Ca2N2At (space group C2/c); r²SCAN; energy above hull (E_hull) 29 meV per atom; mass per unit volume 4.98 g/cm3; formation energy with SOC -0.948 eV atom⁻¹
Co2As2O7 (space group P1); r2SCAN+U; energy above hull (E_hull) 20 meV per atom; mass per unit volume 4.83 g/cm3
KTeF5 (space group Pbcm); r²SCAN; energy above hull (E_hull) 0.0 meV per atom; cohesive energy (E_coh) 3.65 eV atom⁻¹; mass per unit volume 3.58 g/cm3; formation energy with SOC -2.565 eV atom⁻¹ [lab value: density 3.55 g/cm³ (pycnometry in perfluorotetralin)]
La3Ni2O7-2222 (space group Cmcm); r²SCAN; energy above hull (E_hull) 0.0 meV per atom; mass per unit volume 7.12 g/cm3
Cs5V2S6 (space group C2/c); r2SCAN+rVV10; energy above hull (E_hull) 1 meV per atom; cohesive energy (E_coh) 3.87 eV atom⁻¹; mass per unit volume 3.39 g/cm3
Rb2GeTeO6 (space group R3); r²SCAN; energy above hull (E_hull) 29 meV per atom; cohesive energy (E_coh) 4.07 eV atom⁻¹; mass per unit volume 5.01 g/cm3; formation energy with SOC -1.596 eV atom⁻¹
Cs3RbAu2H6 (space group P-3m1); r2SCAN+rVV10; energy above hull (E_hull) 49 meV per atom; cohesive energy (E_coh) 2.32 eV atom⁻¹; mass per unit volume 5.04 g/cm3; formation energy with SOC -0.264 eV atom⁻¹
RbHfSe3 (space group C2/m); r2SCAN+rVV10; energy above hull (E_hull) 65 meV per atom; cohesive energy (E_coh) 4.49 eV atom⁻¹; mass per unit volume 5.60 g/cm3; formation energy with SOC -1.364 eV atom⁻¹
C12H14MnN4O14 (space group P-1); r2SCAN+U+rVV10; energy above hull (E_hull) 381 meV per atom; mass per unit volume 1.97 g/cm3
Ba2MgGa2As4 (space group C2/m); r2SCAN+rVV10; energy above hull (E_hull) 64 meV per atom; cohesive energy (E_coh) 3.63 eV atom⁻¹; mass per unit volume 5.36 g/cm3
Sr2MgZrS5 (space group Cmc21); r²SCAN; energy above hull (E_hull) 36 meV per atom; cohesive energy (E_coh) 4.91 eV atom⁻¹; mass per unit volume 3.51 g/cm3
Na4FeU3N8 (space group C2/m); r²SCAN; energy above hull (E_hull) 47 meV per atom; cohesive energy (E_coh) 4.93 eV atom⁻¹; mass per unit volume 7.18 g/cm3; formation energy with SOC -0.993 eV atom⁻¹
MgGaMoO4 (space group Imma); r2SCAN+U; energy above hull (E_hull) 0.0 meV per atom; mass per unit volume 5.49 g/cm3
K2TcF6 (space group P42/mnm); r²SCAN; energy above hull (E_hull) 32 meV per atom; cohesive energy (E_coh) 4.30 eV atom⁻¹; mass per unit volume 2.87 g/cm3
KAgSnBr6 (space group P-31c); r2SCAN+rVV10; energy above hull (E_hull) 50 meV per atom; cohesive energy (E_coh) 2.77 eV atom⁻¹; mass per unit volume 4.16 g/cm3; formation energy with SOC -0.938 eV atom⁻¹
GaTaO4 (space group C2/m); r²SCAN; energy above hull (E_hull) 58 meV per atom; cohesive energy (E_coh) 6.32 eV atom⁻¹; mass per unit volume 6.98 g/cm3; formation energy with SOC -2.626 eV atom⁻¹